Computed values

- PdGa2O5 (space group C2/c): r²SCAN+rVV10 heat of formation -1.5 eV/atom
- TiWP (space group P-62m): DFT (r2SCAN) heat of formation -0.8 eV/atom
- Ti2NbIr (space group P42/mmc): DFT-PBEsol heat of formation -0.6 eV/atom
- ordered Sn0.25Ge0.75Te (space group Pm-3m): MACE-MPA-0 (machine-learned potential) heat of formation -0.1 eV/atom